Si(111) [Fd-3m]/BaPdS2(010) [Cmcm] interface; r²SCAN+rVV10; shortest nearest-neighbor distance across the interface 2.22 Å
YRh2(110) [Fd-3m]/CuBS2(101) [I-42d] interface; r²SCAN+rVV10; shortest nearest-neighbor distance across the interface 2.26 Å; interface dipole (ID) -0.289 eV
Y2C(0001) [R-3m]/CuScS2(11-20) [P3m1] interface; r²SCAN+rVV10; shortest nearest-neighbor distance across the interface 2.72 Å; interface dipole (ID) 0.09 eV
GdSb(100) [Fm-3m]/BaCl2(100) [Pnma] interface; r²SCAN+rVV10; shortest nearest-neighbor distance across the interface 2.75 Å; interface dipole (ID) 0.40 eV
YMg(100) [Pm-3m]/Ga2AsP(100) [P-4m2] [zincblende (110)] interface, lattice match 3; r²SCAN+rVV10; shortest nearest-neighbor distance across the interface 2.63 Å; interface dipole (ID) -1.65 eV
R-3m Sb(0001) on C2/c SnNb2O6(001); r²SCAN+rVV10; shortest nearest-neighbor distance across the interface 2.93 Å; interface dipole (ID) -0.61 eV
Ti5Si4(100) [P41212]/TaON(11-1) [P21/c] interface; r²SCAN+rVV10; shortest nearest-neighbor distance across the interface 1.87 Å; interface dipole (ID) -0.96 eV
P4/mmm MnIr(110) on Fm-3m LaN(100); r²SCAN+rVV10; shortest nearest-neighbor distance across the interface 2.03 Å; interface dipole (ID) 2.28 eV
C(100) [Fd-3m]/BaO(100) [Fm-3m] interface; r²SCAN+rVV10; shortest nearest-neighbor distance across the interface 1.40 Å
ScTe(10-10) [P63/mmc]/Bi2Se3(0001) [R-3m] interface; r²SCAN+rVV10; shortest nearest-neighbor distance across the interface 2.77 Å; interface dipole (ID) -1.06 eV
RuO2(100) [P42/mnm]/CaF2(110) [Fm-3m] interface; r²SCAN+rVV10; shortest nearest-neighbor distance across the interface 2.02 Å; interface dipole (ID) 1.95 eV
Pd(111) [Fm-3m]/MgI2(0001) [P-3m1] interface; r²SCAN+rVV10; shortest nearest-neighbor distance across the interface 2.73 Å; interface dipole (ID) 1.42 eV
RuO2(110) [P42/mnm]/Rb2PbCl6(100) [Fm-3m] interface; r²SCAN+rVV10; shortest nearest-neighbor distance across the interface 2.37 Å; interface dipole (ID) 0.71 eV
Sr2Si(010) [Pnma]/SiC2N4(111) [Pn-3m] interface; r²SCAN+rVV10; shortest nearest-neighbor distance across the interface 2.24 Å
ZnGeP2(100) [I-42d]/ZnSiAs2(100) [I-42d] interface, lattice match 3; r²SCAN+rVV10; distance between the closest film and substrate atoms 2.28 Å
Fm-3m TaC(100) on R-3m Sb2Te3(0001); r²SCAN+rVV10; shortest nearest-neighbor distance across the interface 3.09 Å; interface dipole (ID) -0.652 eV
YB12(100) [Fm-3m]/La2TiO5(001) [Pnma] interface; r²SCAN+rVV10; shortest nearest-neighbor distance across the interface 1.35 Å; interface dipole (ID) 2.99 eV
CoPt(100) [P4/mmm]/Al2O3(100) [C2/m] interface; r²SCAN+rVV10; shortest nearest-neighbor distance across the interface 2.27 Å; interface dipole (ID) 0.758 eV
Si(111) [Fd-3m]/MgAl2C2(0001) [P-3m1] interface; r²SCAN+rVV10; shortest nearest-neighbor distance across the interface 1.92 Å
Fm-3m Co2FeSi(100) on Ibam SiS2(010); r²SCAN+rVV10; shortest nearest-neighbor distance across the interface 2.22 Å; interface dipole (ID) -1.25 eV
Pn-3m SiC2N4(100) on P42/mnm ZnSb2O6(100); r²SCAN+rVV10; shortest nearest-neighbor distance across the interface 1.65 Å
SrTa4O11(11-20) [P6322]/MoTe2(0001) [P63/mmc] interface; r²SCAN+rVV10; shortest nearest-neighbor distance across the interface 2.96 Å
Mg(10-11) [P63/mmc]/MgH2(110) [P42/mnm] interface; r²SCAN+rVV10; shortest nearest-neighbor distance across the interface 1.92 Å; interface dipole (ID) 0.256 eV
SrPd2(111) [Fd-3m]/GaSe(0001) [P63/mmc] interface; r²SCAN+rVV10; shortest nearest-neighbor distance across the interface 2.44 Å; interface dipole (ID) -0.98 eV
Im-3m Nb(110) on Pnma CaSnO3(001); r²SCAN+rVV10; shortest nearest-neighbor distance across the interface 2.07 Å; interface dipole (ID) 1.34 eV
Pm-3m Ti3AlN(110) on I-42d ZnSnAs2(110); r²SCAN+rVV10; shortest nearest-neighbor distance across the interface 2.60 Å; interface dipole (ID) -1.44 eV
Ti3Se4(10-10) [P63/m]/As2Te3(001) [C2/m] interface; r²SCAN+rVV10; shortest nearest-neighbor distance across the interface 2.53 Å; interface dipole (ID) -0.616 eV
Cmcm Pd3S(001) on C2/m Al2O3(100); r²SCAN+rVV10; shortest nearest-neighbor distance across the interface 2.26 Å
PtCoO2(01-12) [R-3m]/ZnGeAs2(101) [I-42d] interface; r²SCAN+rVV10; shortest nearest-neighbor distance across the interface 1.93 Å; interface dipole (ID) 0.349 eV
TiN(100) [Fm-3m]/Sc2O3(100) [Ia-3] interface; r²SCAN+rVV10; shortest nearest-neighbor distance across the interface 1.92 Å; interface dipole (ID) 0.381 eV
CdBr2(0001) [P63mc] [4H polytype]/Si(111) [Fd-3m] interface; r²SCAN+rVV10; shortest nearest-neighbor distance across the interface 3.62 Å
ZnGa2O4(100) [Fd-3m]/ZnSnP2(100) [I-42d] interface; r²SCAN+rVV10; shortest nearest-neighbor distance across the interface 1.89 Å